DFT results

## Ni-Sn compound Ni3Sn7 (space group Im-3m), (321) face, nonmagnetic calculation
r2SCAN results
surface energy: 0.38 J/m²

## Zr-Zn compound Zr2Zn (space group I4/mmm), (105) face
r2SCAN+rVV10 results
surface energy: 1.97 J/m²

## Hf-Ni compound HfNi3 (space group Pm-3m), (100) face, nonmagnetic calculation
r2SCAN results
surface energy: 2.43 J/m²

## calcium chromium nitride Ca3CrN3 (space group Cmcm), (001) face, slab thickness = 10.0 Å
HSE06 results
remark: doubtful: it includes the strain energy of another functional's geometry
surface energy: 0.85 J/m²

## B8 AlP(10-10), slab thickness = 9.3 Å
HSE06 results
remark: doubtful: it includes the strain energy of another functional's geometry
surface energy: 1.17 J/m²

## magnesium tungsten molybdenum nitride Mg2WMoN4 (space group P-6m2), (10-10) face
r2SCAN results
remark: may be polar
surface energy: 2.71 J/m²

## F1 Ir1 O15 Pt7(10-11) (space group P31)
r2SCAN results
remark: may be polar
surface energy: 1.44 J/m²

## ScInS3 (space group I41/amd), (112) surface
r2SCAN results
surface energy: 0.50 J/m²

## Fe-Co compound Fe2Co3 (space group I4/mmm), (110) face
r2SCAN results
surface energy: 2.68 J/m²

## Be1 Li2 S4 Si1(101) (space group I-4)
r2SCAN results
surface energy: 0.58 J/m²

## nickel rhenium oxide NiRe2O8 (space group C2/m), (11-1) face, outermost layer O, subsurface O and O
r2SCAN+U+rVV10 results
surface energy: 0.40 J/m²

## magnesium arsenide MgAs4 (space group P41212), (110) face
r2SCAN results
remark: may be polar
surface energy: 0.71 J/m²

## Hf2Nb2Mn6GaAl (space group R3m), (11-20) surface
r2SCAN results
surface energy: 2.16 J/m²

## yttrium tungsten boride YWB4 (space group Pbam), (010) face
r2SCAN+rVV10 results
surface energy: 3.00 J/m²

## RbGaP (space group C2/m), (010) surface, 4.0 Å film
PBEsol results
surface energy: 0.38 J/m²

## Ru-Cu-Al compound Ru2CuAl3 (space group P4/nmm), (100) face, slab thickness = 6.3 Å
HSE12s results
remark: doubtful: it includes the strain energy of another functional's geometry
surface energy: 2.04 J/m²